Simulation summary

| Formula | Symmetry | Case | Method | Result |
|---|---|---|---|---|
| molybdenum(VI) oxide-II | P21/m | Sb(Mo) | HSE | emission FWHM at 300 K for hole capture in charge state -1 0.69 eV |
| Y4AuCu2Zn (10-10) surface | R-3m | 7.1 Å film | r²SCAN | workfunction 3.12 eV |